DFT results

rhombohedral potassium strontium bromide KSrBr₃ (R-3) / r²SCAN+rVV10 / mean net atomic charge of K from Bader analysis: 0.85 e / mean net atomic charge of Sr from Bader analysis: 1.59 e / mean net atomic charge of Br from Bader analysis: -0.81 e
tetragonal intermetallic Nb₂Co₂Ga (P4/mbm) / DFT (r2SCAN) / maximum integrated spin magnetization within an atomic sphere: 0.98 Bohr magnetons / mean spin-splitting energy over the uppermost 1 eV of the occupied bands: 0.065 eV / splitting between spin-up and spin-down bands averaged over the bottom 1 eV of empty states: 0.092 eV / maximal spin polarization P of the charge current: 8 %
orthorhombic intermetallic HfZrCo₂Zn (Imm2) / hybrid DFT (HSE06) / N(E) within ~0.2 eV of E_F: 0.530 states/eV per atom / Voigt–Reuss–Hill shear modulus: 40.42 GPa / VRH Young's modulus: 111.7 GPa / Poisson's ratio from the Hill-averaged bulk and shear moduli: 0.381 / longitudinal sound velocity v_l (polycrystalline): 4.643 km s⁻¹ / aggregate shear-wave velocity V_S: 2.033 km s⁻¹
MgCu₂ on an O-terminated diamond (100) substrate / r²SCAN with HSE06 band edges (remark: this method failed its lab check) / n-type Schottky barrier: 4.21 eV / p-type Schottky barrier: 1.08 eV
RaCuO2 (Cmcm) / hybrid DFT (HSE06) / largest absolute integrated magnetization in any Cu atomic sphere: 0.64 Bohr magnetons
Na3Y2ScO6 (C2/m) / DFT (r2SCAN) / formation energy relative to the convex hull: 20 meV/atom / cohesive energy: 5.76 eV/atom / density ρ: 4.10 g cm⁻³
triclinic sodium bismuth fluoride Na₆BiF₁₂ (P-1) / DFT (r2SCAN) / calculated band gap: 1.20 eV
monoclinic lithium chromium americium fluoride LiCrAmF₆ (P2₁/c) / r²SCAN+U shifted to the HSE06 gap / calculated absorption threshold measured from the band-gap energy: 0.01 eV / direct optical absorption onset E_onset at 10 μm⁻¹: 0.52 eV / coefficient of direct absorption for 589 nm light: 0.00 per μm / ideal solar cell efficiency for a 0.5 μm thick absorber with direct absorption only: 9.1 %
epsilon-indium monoselenide (P-6m2), biaxially strained by -1.2% in the (0001) plane / PET-OMat-S+D3(BJ) (machine-learned potential) / strain-induced change in total energy: 1.988 meV/atom / avg. in-plane stress (+ = tension): -0.925 GPa
tetragonal ZnRuSbO₆ (P4₂nm), calculated at 300 K / DFT (r2SCAN) / frequency at 50% cumulative lattice thermal conductivity: 77 cm-1 / frequency at 90% cumulative lattice thermal conductivity: 181 cm-1
tetragonal Tl₂MnSiSe₄ (I-42m) / r²SCAN+rVV10 / Tl 6s orbital occupancy per atom: 1.8 / DOS-weighted average of E − E_VBM over occupied Tl 6s states: -4.48 eV / Tl 6p orbital occupancy per atom: 1.1 / Mn 3d orbital occupancy per atom: 5.3 / DOS-weighted average of E − E_VBM over occupied Mn 3d states: -2.67 eV / Si 3p orbital occupancy per atom: 2.3
tetragonal zirconium arsenide Zr₂As (I4/mmm), external pressure of 16 GPa / hybrid DFT (HSE06) / lowest optical phonon frequency at Γ (imaginary shown as negative): 109.8 cm-1
hexagonal iron borate (P6₃/mmc) / r²SCAN+U / density of states effective mass for electrons: 17 m_0 / effective density of states at the conduction band edge at room temperature: 1.7e+21 cm^-3 / energy separation to the next conduction band of the same spin: 0.00 eV / hole mass: 1.6 m_0 / density of states effective mass of holes: 2.0 m_0 / effective density of states at the valence band edge at room temperature: 7.1e+19 cm^-3
tetragonal tantalum germanide Ta₂Ge (I4/mcm), in the Hf₂Ge lattice / DFT-PBEsol / N(E) within ~0.2 eV of E_F: 0.688 states/eV per atom / direction-averaged Drude plasma frequency: 3.335 eV / ab-plane unscreened plasma frequency: 2.965 eV / ħω_p,c: 3.973 eV / orientationally averaged ρλ figure of merit: 16.34 10⁻¹⁶ Ω m² / basal-plane ρλ: 19.07 10⁻¹⁶ Ω m²
KLiYCl5 (C2/c) / r²SCAN+rVV10 / magnitude of C_Q(Li): 0.032 MHz / highest ν_NQR(Li): 0.017 MHz / zz component of the Y electric-field-gradient tensor in its principal axis system: 3.39 ×10²¹ V/m² / (V_xx − V_yy)/V_zz at the Y site: 0.35
monoclinic intermetallic Ca₄Cu₂Al₃ (C2/m) / DFT (r2SCAN) / absorptive part of the interband relative permittivity at 3 eV: 6.8 / absorptive part of the interband relative permittivity at 5 eV: 4.5